First-principles data

Q: What does GGA-PBE give for YZn2 [Imma]?
A: The unit cell volume (Z = 4) is 241.7 Å³.

Q: What does PET-OMat-S (machine-learned potential) give for Sn4CdHg3S8 [P-3m1]?
A: The unit cell volume is 459.1 Å³, the number of formula units Z is 1 and the volume per atom is 28.69 Å³.

Q: What does r²SCAN give for TlOF [Imm2, orthorhombic]?
A: The unit cell volume (30 atoms) is 406.8 Å³.

Q: What does MACE-MPA-0+D3(BJ) (machine-learned potential) give for HfSnSi2O8 [I-4m2, tetragonal]?
A: The unit cell volume is 259.7 Å³ and the number of atoms in the cell is 24.

Task: estimate the HSE result for CrO(OH) [Pmn21].
Answer: unit cell volume (Z = 2) 62.16 Å³

Q: What does r²SCAN give for Ba5MoSi2O12 [C2, monoclinic]?
A: The unit cell volume (40 atoms) is 725.2 Å³ and the volume per atom is 18.13 Å³.

Task: estimate the r2SCAN-L result for AgIn [I41/amd].
Answer: unit cell volume (8 atoms) 168.1 Å³

Q: What does r2SCAN+rVV10 give for CdInBr3 [Pnma, orthorhombic]?
A: The unit cell volume is 590.0 Å³ and the number of formula units Z is 4.

Task: estimate the GGA-PBEsol result for YRhTe [F-43m, cubic].
Answer: unit cell volume (12 atoms) 267.8 Å³ and volume per atom 22.32 Å³

Q: What does r²SCAN give for SrCu9Sn4 [I4/mcm, tetragonal]?
A: The unit cell volume (Z = 4) is 921.2 Å³.

Task: estimate the rev-vdW-DF2 result for InGeSe3 [P-31m].
Answer: unit cell volume 258.6 Å³ and number of atoms in the cell 10

Task: estimate the GGA-PBEsol result for NaIrH3 [Pm-3m].
Answer: unit cell volume 43.95 Å³, number of atoms in the cell 5 and volume per atom 8.790 Å³

Q: What does r²SCAN give for VWTiRu [F-43m, cubic]?
A: The unit cell volume (Z = 4) is 232.3 Å³ and the volume per atom is 14.52 Å³.

Q: What does r²SCAN give for In3Al4AsSb6 [R3m]?
A: The unit cell volume (hexagonal axes, Z = 3) is 1300 Å³.

Task: estimate the GGA-PBEsol result for Sr4Cd2Bi3Sb [Cm, monoclinic].
Answer: unit cell volume (Z = 2) 673.8 Å³

Q: What does GGA-PBEsol give for RbAlSbH [P3m1, trigonal]?
A: The unit cell volume (4 atoms) is 104.5 Å³.

Task: estimate the SOGGA result for ScHfMo4 [F-43m, cubic].
Answer: unit cell volume (Z = 4) 419.1 Å³

Task: estimate the HSE result for CrVO4-type TiSiO4.
Answer: unit cell volume (24 atoms) 261.8 Å³ and volume per atom 10.91 Å³

Task: estimate the GGA-PBEsol result for Y2LaCu [P4mm, tetragonal].
Answer: unit cell volume (4 atoms) 107.8 Å³ and volume per atom 26.95 Å³

Task: estimate the GGA-PBE result for PdPtSbPb [P3m1, trigonal].
Answer: unit cell volume (Z = 1) 88.11 Å³

Q: What does r²SCAN give for anatase-type ZrO2 [I4_1/amd, tetragonal]?
A: The unit cell volume is 172.3 Å³ and the number of atoms in the cell is 12.

Task: estimate the GGA-PBEsol result for Zr2Co2In [P4/mbm, tetragonal].
Answer: unit cell volume (Z = 2) 164.1 Å³

Q: What does GGA-PBEsol give for tetragonal scheelite LuNbO4?
A: The unit cell volume (24 atoms) is 281.7 Å³.

Q: What does GGA-PBEsol give for RbKTl2Br4 [P2/m]?
A: The unit cell volume is 292.5 Å³ and the number of atoms in the cell is 8.

Task: estimate the r2SCAN+rVV10 result for Hg2As3Br [C2/c, monoclinic].
Answer: unit cell volume (Z = 4) 610.8 Å³ and volume per atom 25.45 Å³

Q: What does r2SCAN+rVV10 give for Sc3SbS [Pnma]?
A: The unit cell volume is 412.4 Å³ and the number of formula units Z is 4.

Q: What does r2SCAN+rVV10 give for NiAs-type NiTe [P6_3/mmc, hexagonal]?
A: The unit cell volume is 72.04 Å³ and the number of atoms in the cell is 4.

Q: What does MACE-MPA-0 (machine-learned potential) give for tetragonal zircon BiVO4 [I4_1/amd, tetragonal]?
A: The unit cell volume (24 atoms) is 355.4 Å³.

Task: estimate the PET-MAD-S 1.6+D3(BJ) (machine-learned potential) result for CsClF2 [C2/m, monoclinic].
Answer: unit cell volume 220.6 Å³, number of formula units Z 2 and volume per atom 27.58 Å³

Task: estimate the PET-OMat-S (machine-learned potential) result for Cu3AsSe4 [Pmm2, orthorhombic].
Answer: unit cell volume (Z = 1) 178.4 Å³

Q: What does PBE+U give for Ag4V2O7 [Pbca] (remark: it relaxed far from the starting structure)?
A: The unit cell volume is 3301 Å³, the number of formula units Z is 16 and the volume per atom is 15.87 Å³.

Q: What does r²SCAN give for Ir3As2P4 [P21/c]?
A: The unit cell volume (Z = 4) is 578.2 Å³ and the volume per atom is 16.06 Å³.